Simulation summary

Formula & Symmetry & Case & Method & Result \\
\hline
N2 O3 Zr3 & Cm, No. 8 & V(Zr) center, under growth conditions most conducive to the defect, on the 2a site at (0, 0, 0) & r²SCAN with HSE06 band edges & defect formation energy of the +2 charge state for EF at the valence band edge 5.07 eV; defect formation energy of the +1 charge state for EF at the valence band edge 5.93 eV; defect formation energy of the -1 charge state for EF at the valence band edge 10.32 eV; defect formation energy of the -3 charge state for EF at the valence band edge 13.15 eV; defect formation energy of the -4 charge state for EF at the valence band edge 14.54 eV \\
As1 Rh1 S1 & Pca21, No. 29 & - & r²SCAN & square root of the a-axis mean-square displacement of S at 298 K 0.060 angstrom; RMS atomic displacement (S, b axis, 298 K) 0.060 angstrom; rms vibrational amplitude of sulfur in the c direction at 298 K 0.061 angstrom \\
magnesium platinum gallium silicide (Mg4Pt2GaSi) & P-6m2, No. 187 & - & r²SCAN & number of 5d electrons per platinum atom in filled states 9.2; band center ε_5d − EF of occupied Pt states -4.26 eV; number of 4s electrons per gallium atom in filled states 1.5; band center ε_4s − EF of occupied Ga states -7.01 eV; number of 4p electrons per gallium atom in filled states 3.1; band center ε_4p − EF of occupied Ga states -3.35 eV \\
intermetallic Ca3AgGa2 & P4/mmm, No. 123 & - & LAK & atomic volume 26 Å^3/atom \\